CrBa2N3 (space group P-1, #2)
functional: r2SCAN
volume: 18.0 Å³ per atom

NiBi2PbO6 (space group R3, #146)
functional: HSE06
theoretical least direct gap: 3.08 eV
theoretical band gap with spin-orbit coupling: 2.99 eV

1T-PtS2 (space group P-3m1), +2.25% shear strain between [1-100] and [0001]
functional: HSE06+D3
theoretical band gap: 1.37 eV
measured: unstrained PtS2 (P-3m1): band gap 0.95 eV

Au2PdY3 (space group P4/mmm, #123)
functional: r2SCAN
permittivity at 633 nm (ε1): -4.7
permittivity at 633 nm (ε2): 4.5

SrSb2Te4 (space group P-3m1)
functional: r2SCAN
density: 5.72 g/cm³
energy above competing phases: 27 meV/atom
cohesive energy: 2.93 eV/atom

Mg5PdAg4 (space group P4/mmm)
functional: r2SCAN
superconducting temperature at other mu star (0.10): 0.00 K
superconducting temperature at other mu star (0.16): 0.00 K

Ga9HfSc2 (space group P4/mmm, #123)
functional: r2SCAN
electrons per atom (filled shells, Ga 4p): 2.1
band centre from the Fermi level (filled shells, Ga 4p): -4.05 eV

BaPdPt2Si2 (space group P-3m1)
functional: r2SCAN
plasma frequency: 5.63 eV
rms Fermi velocity: 7.15 ×10⁵ m/s
resistivity times mean free path: 13.0 ×10⁻¹⁶ Ω m²
lowest plasma frequency: 1.62 eV
highest plasma frequency: 6.80 eV
resistivity times mean free path along best axis: 9.23 ×10⁻¹⁶ Ω m²

Nb2TaSr4LiO12 (space group I4/mmm, #139)
functional: PBEsol
formation energy: -2.95 eV per atom

ordered KIn0.75Al0.25P (space group Pm, #6)
functional: r2SCAN+rVV10
formation energy: -0.54 eV per atom

InTe2Se (space group P2_1/m, #11)
functional: r2SCAN+rVV10
mean Bader charge (In): 0.98 e
mean Bader charge (Te): -0.09 e
mean Bader charge (Se): -0.81 e

AgZnGaS3 (space group C222), temperature: 300, bands: hse06, carriers: holes, doping: 19
functional: phonons at Γ and the response to a field (r2SCAN)
static permittivity, as AMSET was given it: 9.1
polar phonon's effective energy: 39 meV